First-principles data

| Compound | Space group | System | Method | Remark | Result |
|---|---|---|---|---|---|
| NdLi$_3$Sb$_2$ | P-3m1, trigonal | CB electrons | DFT-HSE06 | - | Seebeck coefficient at 300 K and a carrier concentration of 1e+18 cm⁻³ -71 μV/K; Seebeck coefficient at 300 K and a carrier concentration of 1e+19 cm⁻³ -225 μV/K; Seebeck coefficient at 300 K and a carrier concentration of 1e+20 cm⁻³ -101 μV/K; Seebeck coefficient at 300 K and a carrier concentration of 1e+21 cm⁻³ -35 μV/K |
| AgGaS$_2$(110) (I-42d) on a Si(110) (Fd-3m) substrate | - | - | r2SCAN+rVV10 with HSE06 band edges | this method missed its lab check | hole barrier from the film into the substrate -1.15 eV; electron barrier from the substrate into the film 0.01 eV |
| VSn$_2$TlF$_8$ | P-1, triclinic | - | r2SCAN+U | - | zz component of the Tl electric-field-gradient tensor in its principal axis system 13.1 ×10²¹ V/m²; asymmetry parameter of the electric field gradient at Tl 0.69; zz component of the Sn electric-field-gradient tensor in its principal axis system -22.4 ×10²¹ V/m²; asymmetry parameter of the electric field gradient at Sn 0.41; zz component of the V electric-field-gradient tensor in its principal axis system -7.30 ×10²¹ V/m²; asymmetry parameter of the electric field gradient at V 0.20 |
| Co$_3$TaTi$_4$ | P4/mmm, tetragonal | - | DFT-PBEsol | without LO-TO splitting | highest optical phonon frequency at Γ 323 cm-1 |
| Bi$_2$P$_4$O$_{13}$ | C2/c, monoclinic | - | DFT-r2SCAN | - | mean on-site interatomic force constant (IFC) for Bi 188 N/m; mean on-site interatomic force constant (IFC) for P 1008 N/m; mean on-site interatomic force constant (IFC) for O 362 N/m |
| AuCu$_4$ | Immm, orthorhombic | - | DFT-r2SCAN | - | real part of the relative permittivity at 633 nm -11; ε$_2$ at 633 nm 9.5 |
| K$_2$YbMoO$_8$P | Ibca, orthorhombic | - | DFT-HSE06 | - | theoretical band gap E$_g$ 4.8 eV |
| MnNa$_2$F$_5$ | P2$_1$/c, monoclinic | - | r2SCAN+U and HSE06 | - | largest ω$_{LO}$ among the polar modes 669 cm-1 |